Calculated properties

cubic CuAuBa2 in Fm-3m / SCAN / unit cell volume (16 atoms): 497.5 Å³
monoclinic Cs4ON10 in C2 / r²SCAN+rVV10 / cell volume V: 2569 Å³ / number of formula units Z: 8 / volume per atom: 21.41 Å³
orthorhombic Cs3FrBr4 in Cmmm / r²SCAN+D3(BJ)-ATM / unit cell volume (Z = 2): 779.7 Å³ / volume per atom: 48.73 Å³
KB2BiO6 in R-3 / HSE06 hybrid DFT / unit cell volume (hexagonal axes, 30 atoms): 405.3 Å³
tetragonal NiNbSi2 in P4/nmm / DFT (PBEsol) / volume of the unit cell (Z = 2): 108.2 Å³
orthorhombic Ag3P in Pmmn / HSE06 hybrid DFT / unit cell volume (8 atoms): 137.4 Å³
orthorhombic HgNdCsTe3 in Cmcm / r²SCAN+rVV10 / unit-cell volume (Z = 4): 913.9 Å³ / volume per atom: 38.08 Å³
tetragonal MgCa4Sr in P4/mmm / r2SCAN meta-GGA / unit cell volume: 248.0 Å³ / number of atoms in the cell: 6
orthorhombic Ba2RbSi2Cl in Cmmm / DFT (PBEsol) / volume of the unit cell: 393.6 Å³ / number of formula units Z: 2
orthorhombic ordered Ge0.5Si0.5O2 in Imm2 / DFT (PBEsol) / conventional cell volume (24 atoms): 452.9 Å³ / volume per atom: 18.87 Å³
PdIrGe in P63mc / HSE06 hybrid DFT / unit cell volume: 89.77 Å³ / number of atoms in the cell: 6
AuTi7(CO3)16 in P-1 / r2SCAN meta-GGA / volume of the unit cell: 817.9 Å³ / number of atoms in the cell: 72
cubic Cd4Au in Im-3m / r2SCAN meta-GGA / unit cell volume (10 atoms): 251.0 Å³ / volume per atom: 25.10 Å³
monoclinic Mn5Na3Si8O24 in C2/m / r²SCAN+U+rVV10 / cell volume V: 907.2 Å³ / number of formula units Z: 2
Ba2HgSb2 in Cmc21 / DFT (PBEsol) / volume of the conventional unit cell: 728.7 Å³ / number of formula units Z: 4 / volume per atom: 36.44 Å³
SnGeBi2Te5 in P1 / DFT (PBEsol) / unit cell volume: 582.0 Å³ / number of atoms in the cell: 18